Simulation summary

crystal & space group & functional & remark & energy of mixing from WO3 and WS3 in the P4/nmm structure [meV/atom] \\
\hline
W2S5O & C2/m, no. 12 & r2SCAN & doubtful: the cell and its end members may not have kept one structure & 13.45 \\